{"compound": "monoclinic ordered Bi2AsSe0.5S1.5", "space_group": "Cm, No. 8", "method": "PBEsol+SOC", "remark": "doubtful: it includes the strain energy of another functional's geometry", "ΔE_f [eV/atom]": -0.17}
{"compound": "cubic Cr4SnS8", "space_group": "F-43m, No. 216", "method": "r²SCAN+U", "ΔE_f [eV/atom]": -0.78}
{"compound": "trigonal ordered W0.25Mo0.75SeS", "space_group": "P3m1, No. 156", "method": "r²SCAN+rVV10", "ΔE_f [eV/atom]": -0.84}
{"compound": "Sr2Sn3Ge", "space_group": "Imm2", "method": "r²SCAN", "ΔE_f [eV/atom]": -0.48}
{"compound": "cubic Pb8Ti7SiO24", "space_group": "Pm-3m, No. 221", "method": "HSE", "ΔE_f [eV/atom]": -2.27}
{"compound": "orthorhombic La5Pd", "space_group": "Cmmm, No. 65", "method": "r²SCAN", "ΔE_f [eV/atom]": -0.23}
{"compound": "monoclinic Li2SmSbSe4", "space_group": "P2/m, No. 10", "method": "r²SCAN", "ΔE_f [eV/atom]": -1.32}
{"compound": "triclinic TiNbSi4", "space_group": "P-1, No. 2", "method": "AM05", "remark": "doubtful: it includes the strain energy of another functional's geometry", "ΔE_f [eV/atom]": -0.62}